At the r²SCAN+rVV10 level, monoclinic ordered Ba0.25Sr0.25Ca0.5Se (P2/m, monoclinic) (absolute temperature 300 K) shows a median MFP of heat-carrying phonons of 35 nm, a median v_g of heat-carrying phonons of 2.1 km/s and a median lifetime of the phonons responsible for heat conduction of 15 ps.

At the r2SCAN meta-GGA level, rhombohedral Ca3SeO6 (R-3, rhombohedral) (absolute temperature 600 K) shows a median MFP of heat-carrying phonons of 22 nm, a median v_g of heat-carrying phonons of 3.5 km/s and a median lifetime of the phonons responsible for heat conduction of 5.8 ps.

According to r2SCAN meta-GGA, Zr3Ge (P42/n) (at 600 K) has a median MFP of heat-carrying phonons of 22 nm, a median v_g of heat-carrying phonons of 2.7 km/s and a median lifetime of the phonons responsible for heat conduction of 7.4 ps.

According to r2SCAN meta-GGA, cristobalite-type boron arsenate (absolute temperature 300 K) has a median MFP of heat-carrying phonons of 72 nm, a median v_g of heat-carrying phonons of 4.0 km/s and a median lifetime of the phonons responsible for heat conduction of 18 ps.

According to r2SCAN meta-GGA, wurtzite-stannite CdLi2GeS4 (absolute temperature 300 K) has a median MFP of heat-carrying phonons of 120 nm, a median v_g of heat-carrying phonons of 2.0 km/s and a median lifetime of the phonons responsible for heat conduction of 46 ps.

At the r2SCAN meta-GGA level, Tl2Pt2O7 (Fd-3m) (at 600 K) shows a median MFP of heat-carrying phonons of 38 nm, a median v_g of heat-carrying phonons of 2.7 km/s and a median lifetime of the phonons responsible for heat conduction of 15 ps.

According to r2SCAN meta-GGA, beta-sodium aluminum dioxide (absolute temperature 300 K) has a median MFP of heat-carrying phonons of 56 nm, a median v_g of heat-carrying phonons of 4.0 km/s and a median lifetime of the phonons responsible for heat conduction of 11 ps.

According to r²SCAN+U, Ba4Mn2O7 (Cmce) (at 300 K) has a median MFP of heat-carrying phonons of 58 nm, a median v_g of heat-carrying phonons of 2.6 km/s and a median lifetime of the phonons responsible for heat conduction of 17 ps.

At the r2SCAN meta-GGA level, monoclinic K2Zn3Se4O12 (C2/c, monoclinic) (absolute temperature 300 K) shows a median MFP of heat-carrying phonons of 8.2 nm, a median v_g of heat-carrying phonons of 1.7 km/s and a median lifetime of the phonons responsible for heat conduction of 4.1 ps.